cristobalite-type GeO₂ (space group P4₁2₁2, no. 92), electrons in the conduction band; r2SCAN+SOC; thermopower S with 1e+18 carriers/cm³ at 300 K: -391 μV/K; thermopower S with 1e+19 carriers/cm³ at 300 K: -201 μV/K; thermopower S with 1e+20 carriers/cm³ at 300 K: -62 μV/K
rhombohedral lanthanum aluminum hydride (LaAlH₆) (space group R-3m, no. 166), electrons in the conduction band; HSE06+SOC; thermopower S with 1e+18 carriers/cm³ at 300 K: -422 μV/K; thermopower S with 1e+19 carriers/cm³ at 300 K: -245 μV/K; thermopower S with 1e+20 carriers/cm³ at 300 K: -136 μV/K; thermopower S with 1e+21 carriers/cm³ at 300 K: -50 μV/K
cubic Ca₃AsCl₃ (space group Pm-3m, no. 221), electrons in the conduction band; HSE06+SOC; thermopower S with 1e+18 carriers/cm³ at 300 K: -526 μV/K; thermopower S with 1e+19 carriers/cm³ at 300 K: -329 μV/K; thermopower S with 1e+20 carriers/cm³ at 300 K: -149 μV/K; thermopower S with 1e+21 carriers/cm³ at 300 K: -44 μV/K
tetragonal Ag₂SO₄ (space group I-42m, no. 121), hole carriers; HSE06+SOC; thermopower S with 1e+18 carriers/cm³ at 300 K: 503 μV/K; thermopower S with 1e+19 carriers/cm³ at 300 K: 307 μV/K; thermopower S with 1e+20 carriers/cm³ at 300 K: 130 μV/K; thermopower S with 1e+21 carriers/cm³ at 300 K: 34 μV/K
hexagonal lithium barium antimonide (LiBaSb) (space group P6₃/mmc, no. 194), hole carriers; r2SCAN+SOC (remark: The undoped crystal's own electrons and holes change the coefficient by 10 μV/K or more up to 10¹⁸ per cm³ at 900 K, and the second set's often at heavier doping and lower temperature too. Those values hang on the gap, and on giving electrons and holes the same relaxation time. r2SCAN usually makes a gap too narrow. HSE06 gives these bands a gap of 1.04 eV); thermopower S with 1e+18 carriers/cm³ at 300 K: 399 μV/K; thermopower S with 1e+19 carriers/cm³ at 300 K: 213 μV/K; thermopower S with 1e+20 carriers/cm³ at 300 K: 73 μV/K; thermopower S with 1e+21 carriers/cm³ at 300 K: 21 μV/K
trigonal RbGeIO₆ (space group P312, no. 149), hole carriers; HSE06+SOC (remark: The holes are so heavy that they may hop rather than move in bands, which the calculation assumes); thermopower S with 1e+18 carriers/cm³ at 300 K: 858 μV/K; thermopower S with 1e+19 carriers/cm³ at 300 K: 660 μV/K; thermopower S with 1e+20 carriers/cm³ at 300 K: 461 μV/K; thermopower S with 1e+21 carriers/cm³ at 300 K: 262 μV/K
TiRuRhGa (space group F-43m), electrons; HSE06+SOC; thermopower S with 1e+18 carriers/cm³ at 300 K: -36 μV/K; thermopower S with 1e+19 carriers/cm³ at 300 K: -263 μV/K; thermopower S with 1e+20 carriers/cm³ at 300 K: -222 μV/K; thermopower S with 1e+21 carriers/cm³ at 300 K: -61 μV/K
cinnabar-type HgSe, hole carriers; HSE06+SOC; thermopower S with 1e+18 carriers/cm³ at 300 K: 621 μV/K; thermopower S with 1e+19 carriers/cm³ at 300 K: 423 μV/K; thermopower S with 1e+20 carriers/cm³ at 300 K: 226 μV/K; thermopower S with 1e+21 carriers/cm³ at 300 K: 61 μV/K
SrAu2F8 (space group I422), electrons; r2SCAN+SOC; thermopower S with 1e+18 carriers/cm³ at 300 K: -710 μV/K; thermopower S with 1e+19 carriers/cm³ at 300 K: -512 μV/K; thermopower S with 1e+20 carriers/cm³ at 300 K: -316 μV/K; thermopower S with 1e+21 carriers/cm³ at 300 K: -132 μV/K
rhombohedral strontium calcium vanadium oxide (Sr₂CaV₂O₈) (space group R-3m, no. 166), hole carriers; HSE06+SOC; thermopower S with 1e+18 carriers/cm³ at 300 K: 685 μV/K; thermopower S with 1e+19 carriers/cm³ at 300 K: 487 μV/K; thermopower S with 1e+20 carriers/cm³ at 300 K: 296 μV/K; thermopower S with 1e+21 carriers/cm³ at 300 K: 149 μV/K
orthorhombic barium yttrium copper selenide (BaYCuSe₃) (space group Cmcm, no. 63), hole carriers; HSE06+SOC; thermopower S with 1e+18 carriers/cm³ at 300 K: 426 μV/K; thermopower S with 1e+19 carriers/cm³ at 300 K: 240 μV/K; thermopower S with 1e+20 carriers/cm³ at 300 K: 115 μV/K; thermopower S with 1e+21 carriers/cm³ at 300 K: 32 μV/K
rhombohedral lead oxide (Pb₂O₃) (space group R-3, no. 148), hole carriers; r2SCAN+SOC; thermopower S with 1e+18 carriers/cm³ at 300 K: 675 μV/K; thermopower S with 1e+19 carriers/cm³ at 300 K: 476 μV/K; thermopower S with 1e+20 carriers/cm³ at 300 K: 279 μV/K; thermopower S with 1e+21 carriers/cm³ at 300 K: 92 μV/K